r2SCAN+rVV10 run on Fm-3m Cu(111) on Im-3m Mo(110), fit 3 finished: W_sep = 3.98 J/m², shortest distance across the interface = 2.48 Å, contact potential difference = 0.0781 eV
r2SCAN run on CaHfSi2O7 (C2) finished: maximum squared thickness-shear coupling factor = 11.7 %, highest transverse thin-film piezoelectric coefficient e_31,f = 1.47 C m⁻², max. energy harvesting FoM = 16.0 GPa